MgZnPtO4 [P4122], temperature: 300 | r²SCAN | lattice thermal conductivity in its best direction at 300 K by the Boltzmann equation in r2SCAN 32.57 W/(m K) | mean lattice thermal conductivity with one isotope of each element at 300 K by the Boltzmann equation in r2SCAN 30.68 W/(m K) | share of the heat-carrying phonons' scattering that is by four-phonon collisions at 300 K by the Boltzmann equation in r2SCAN 4.0 % | free path beyond which half of the heat is carried at 300 K by the Boltzmann equation in r2SCAN 249.9 nm | lattice thermal conductivity along a at 300 K by the Boltzmann equation in r2SCAN 29.00 W/(m K) | lattice thermal conductivity along b at 300 K by the Boltzmann equation in r2SCAN 29.00 W/(m K)
BeTe4Zn3 [I-42m, tetragonal], temperature: 300, grain: 50 | r²SCAN | lattice thermal conductivity in its best direction at 300 K by the Boltzmann equation in r2SCAN 14.90 W/(m K) | mean lattice thermal conductivity with one isotope of each element at 300 K by the Boltzmann equation in r2SCAN 15.10 W/(m K) | share of the heat-carrying phonons' scattering that is by four-phonon collisions at 300 K by the Boltzmann equation in r2SCAN 13.4 % | free path beyond which half of the heat is carried at 300 K by the Boltzmann equation in r2SCAN 285.4 nm | lattice thermal conductivity along a at 300 K by the Boltzmann equation in r2SCAN 14.90 W/(m K) | lattice thermal conductivity along b at 300 K by the Boltzmann equation in r2SCAN 14.90 W/(m K)
tungstic oxide [Pnma, orthorhombic], temperature: 300 | r2SCAN+rVV10 | lattice thermal conductivity in its best direction at 300 K by the Boltzmann equation in r2SCAN 16.30 W/(m K) | mean lattice thermal conductivity with one isotope of each element at 300 K by the Boltzmann equation in r2SCAN 10.90 W/(m K) | share of the heat-carrying phonons' scattering that is by four-phonon collisions at 300 K by the Boltzmann equation in r2SCAN 11.0 % | free path beyond which half of the heat is carried at 300 K by the Boltzmann equation in r2SCAN 18.2 nm | lattice thermal conductivity along a at 300 K by the Boltzmann equation in r2SCAN 16.30 W/(m K) | lattice thermal conductivity along b at 300 K by the Boltzmann equation in r2SCAN 2.50 W/(m K)
MgNa4Se6Si2 [C2, monoclinic] | r²SCAN | lattice thermal conductivity in its best direction at 300 K by the Boltzmann equation in r2SCAN 1.35 W/(m K)